Calculated properties

ZrTiGe2Sb2 [P4mm]
functional: r2SCAN
E_hull: 16 meV per atom
cohesive energy (E_coh): 4.41 eV per atom
DOS(EF): 0.37 per eV per atom
bare electronic specific heat coefficient γ: 5.16 mJ/(mol K²)
ρ: 7.30 g cm⁻³
ΔEf with SOC: -0.539 eV per atom

Ni3CoF8 [C222]
functional: r²SCAN+U
50 K vibrational entropy: 17 J/(mol K)
100 K vibrational entropy: 65 J/(mol K)
200 K vibrational entropy: 176 J/(mol K)
298 K vibrational entropy: 269 J/(mol K)
600 K vibrational entropy: 460 J/(mol K)
1000 K vibrational entropy: 608 J/(mol K)

Mn2Fr3I8 [No. 166]
functional: r²SCAN+U+rVV10
E_hull: 78 meV per atom
DOS(EF): 0.54 per eV per atom
bare electronic specific heat coefficient γ: 16.5 mJ/(mol K²)
ρ: 4.86 g cm⁻³
ΔEf with SOC: -1.149 eV per atom

K2ZrN6H12 [No. 167]
functional: r2SCAN
50 K vibrational entropy: 40 J/(mol K)
100 K vibrational entropy: 105 J/(mol K)
200 K vibrational entropy: 223 J/(mol K)
298 K vibrational entropy: 323 J/(mol K)
600 K vibrational entropy: 548 J/(mol K)
1000 K vibrational entropy: 748 J/(mol K)

Co9Si4B2 [No. 121]
functional: r2SCAN
E_hull: 0.0 meV per atom
cohesive energy (E_coh): 5.25 eV per atom
DOS(EF): 0.28 per eV per atom
bare electronic specific heat coefficient γ: 9.8 mJ/(mol K²)
ρ: 7.39 g cm⁻³

Ir3La2Ge5 [No. 72]
functional: r2SCAN
E_hull: 0.0 meV per atom
cohesive energy (E_coh): 5.70 eV per atom
DOS(EF): 0.36 per eV per atom
bare electronic specific heat coefficient γ: 8.6 mJ/(mol K²)
ρ: 10.67 g cm⁻³
ΔEf with SOC: -0.824 eV per atom

PdTiP [No. 62]
functional: r2SCAN
E_hull: 12 meV per atom
cohesive energy (E_coh): 5.03 eV per atom
DOS(EF): 0.46 per eV per atom
bare electronic specific heat coefficient γ: 3.27 mJ/(mol K²)
ρ: 7.13 g cm⁻³

InPdHo [No. 189]
functional: r2SCAN
E_hull: 0.0 meV per atom
DOS(EF): 0.75 per eV per atom
bare electronic specific heat coefficient γ: 5.31 mJ/(mol K²)
ρ: 10.01 g cm⁻³